Calculated properties

Q: What does r2SCAN give for Pd3IrHf4 in Pm?
A: The N(E_F) including spin-orbit coupling is 0.70 per eV per atom.

Q: What does r2SCAN give for Pd6Ge5Sb in P2_1/m?
A: The net spin moment is 0.0 Bohr magnetons per atom.

Task: estimate the r2SCAN result for AlAgPdSc in F-43m.
Answer: volume-specific absorption cross-section σ_abs/V of a small sphere in H₂O (400–700 nm) 25 μm²/μm³ and volume-specific absorption cross-section σ_abs/V of a small sphere in H₂O (700–1350 nm) 5.4 μm²/μm³

Q: What does r2SCAN+rVV10 with HSE06 band edges give for hexagonal Re(0001) deposited on orthorhombic ZnO2H2(010) (remark: this method failed a lab check: a barrier's change between two metals on one substrate)?
A: The electron barrier height is 1.54 eV and the hole barrier height is 3.38 eV.

Task: estimate the r2SCAN+rVV10 result for orthorhombic Ag3Sn(100) grown on rhombohedral InF3(01-12) (remark: this method failed a lab check: work of separation).
Answer: work of separation per unit area 0.777 J m-2

Task: estimate the HSE06 result for NbLi2O3 in C2/m.
Answer: calculated maximum gap around the Fermi energy 2.416 eV and calculated energy gap between occupied and unoccupied states 1.662 eV

Q: What does r2SCAN+rVV10 give for AuSbSe in Pc?
A: The m_h at 12° to the (100) plane normal is 0.29 m0, the b-axis hole effective mass is 0.62 m0 and the hole mass 12° off the c-axis is 1.5 m0.

Q: What does r2SCAN+rVV10 give for TiZnCs2Se4 in Fddd?
A: The V_zz at the Cs nucleus is 3.16 ×10²¹ V/m², the Cs-site field-gradient asymmetry parameter is 0.31, the magnitude of C_Q(Cs) is 0.262 MHz, the highest Cs NQR frequency is 0.056 MHz, the V_zz at the Zn nucleus is -2.25 ×10²¹ V/m² and the Zn-site field-gradient asymmetry parameter is 0.02.

Q: What does r2SCAN give for Sb on Si's site next to Sn on Ge's site in zinc-blende SiGe in F-43m (an ordered alloy) (remark: Sn_Ge(0) can rearrange into a lower defect)?
A: The binding energy E_b ((Sb_Si–Sn_Ge)^{•} from Sb_Si^{•} + Sn_Ge^{×}, > 0 is attractive) is 0.01 eV.

Q: What does r2SCAN give for Al4Ni2HfY in Amm2?
A: The bare Drude plasma energy is 3.33 eV, the smallest principal value of unscreened ħω_p is 1.84 eV, the position of the lowest plasmon resonance is 15.84 eV, the absorptance averaged over the solar spectrum in the opaque limit is 44 %, the visible light transmittance of a 10 nm film is 22 % and the hyperbolic bandwidth is 0.11 eV.

Q: What does r2SCAN give for Ga2Pd3Ba2 in C2/m?
A: The volume per atom is 24 A^3/atom.

Task: estimate the r2SCAN+U result for CoCd2F6 in P4_2/mnm.
Answer: ΔE_f -2.4 eV/atom

Q: What does r2SCAN give for TbB3O6 in Pbcn (remark: 4f moments left out)?
A: The net spin moment is 0.0 Bohr magnetons per atom.

Task: estimate the r2SCAN result for Sn4Rh in P3_121.
Answer: ω_p 2.27 eV, root mean square (RMS) electron velocity on the Fermi surface 3.55 ×10⁵ m/s, ρ_0 × λ 37.4 ×10⁻¹⁶ Ω m², lowest plasma frequency ω_p 1.93 eV, maximum Drude plasma frequency 2.82 eV and best-axis ρλ 25.5 ×10⁻¹⁶ Ω m²

Task: estimate the r2SCAN result for the (10-10) facet of MAX-phase niobium gallium carbide.
Answer: energy of fluorine adsorption with the regularized-restored SCAN (r²SCAN) functional -1.875 eV

Task: estimate the r2SCAN+rVV10 result for manganese disulphide (MnS2) in C2/m.
Answer: average QTAIM charge of Mn 1.33 e and average QTAIM charge of S -0.67 e

Task: estimate the LDA result for the (100) facet of Ag2MgSiS4 in I-42m (thickness t = 13.7 Å) (remark: doubtful: it includes the strain energy of another functional's geometry).
Answer: surface energy γ 1.0 J m-2

Q: What does HSE06 give for Fe4LaSr3O12 in Im-3m?
A: The calculated bandgap E_g for a single spin orientation is 2.19 eV.

Task: estimate the r2SCAN result for BaFe8As4 in I4/m.
Answer: largest local spin moment inside an integration sphere 2.86 μ_B and energy difference E_non-AM − E_AM between the most stable non-altermagnetic and altermagnetic orders -113 meV per magnetic atom

Q: What does r2SCAN give for Pt4SrB in P6/mmm?
A: The mean atoms-in-molecules (AIM) basin volume for Sr is 16.7 Å3, the mean atoms-in-molecules (AIM) basin volume for Pt is 19.3 Å3 and the mean atoms-in-molecules (AIM) basin volume for B is 6.3 Å3.

Q: What does r2SCAN give for NiCu in P-6m2?
A: The ΔE_f is 0.1 eV/atom.

Q: What does HSE06 give for Ta2WO6 in P42/mnm?
A: The calculated lowest direct bandgap is 1.25 eV.

Task: estimate the r2SCAN result for Y8CP3S3 in R-3m.
Answer: minimum Y–C interatomic distance 2.56 Å, minimum Y–P interatomic distance 2.74 Å and minimum Y–S interatomic distance 2.80 Å

Q: What does diffusion Monte Carlo on cohesion (with LDA's fixed nodes) give for Si3As4 in P-43m?
A: The DMC cohesive energy is 3.67 eV/atom.